Computed values

1. orthorhombic LaFeSi2(001) surface in Cmcm, orthorhombic, 6.0 Å thick film: DFT (PBEsol) average nearest-neighbor distance 2.469 Å, distance between the top and bottom atomic planes of the slab 4.247 Å, minimum distance between any two atoms 2.206 Å
2. trigonal In2GaN2As in P3m1, trigonal, sheared by +3% between the [1-100] and [11-20] axes: DFT (r2SCAN) average nearest-neighbor distance 2.131 Å, shortest bond length from In to its first coordination sphere 2.168 Å, maximum distance from In to its first-shell neighbors 2.236 Å
3. tetragonal Mg2AgAlS4(100) surface in I-42m, tetragonal, 8.5 Å thick film: hybrid DFT (HSE06) average nearest-neighbor distance 2.295 Å, distance between the top and bottom atomic planes of the slab 8.686 Å, minimum distance between any two atoms 2.176 Å
4. monoclinic ordered In0.4Al0.6As(010) surface in Cm, monoclinic, 4.1 Å thick film: hybrid DFT (HSE06) average nearest-neighbor distance 2.438 Å, distance between the top and bottom atomic planes of the slab 2.886 Å, minimum distance between any two atoms 2.388 Å